Simulation summary

At the HSE06 hybrid DFT level, the N–vacancy pair moving on the O sublattice in rock-salt MgO (+1 charge state) shows a migration barrier for 3D percolation of 2.46 eV and a peak energy of the highest guest-atom jump of 2.46 eV.